First-principles data

According to r2SCAN, Al3TiHf4 (space group Fmmm) (+3% biaxial strain in the (001) plane) (remark: doubtful) has a strain energy Es of 16.20 meV/atom.

At the MACE-MPA-0 (machine-learned potential) level, SiC (space group P3m1) (-1% biaxial strain in the (11-20) plane) shows a strain energy Es of 3.491 meV/atom and a mean in-plane stress (negative in compression) of -5.384 GPa.

According to PET-OMat-S (machine-learned potential), CuPrO3 (space group R-3c) (+2.25% shear strain between [11-20] and [0001]) has a strain energy Es of 1.284 meV/atom and a shear stress τ of 1.601 GPa.

At the PBEsol level, ordered Mg0.5Hg0.5Te (space group Pmn21) (-1.5% uniaxial strain along [010]) shows a strain energy Es of 0.907 meV/atom and a uniaxial normal stress (compression negative) of -0.541 GPa.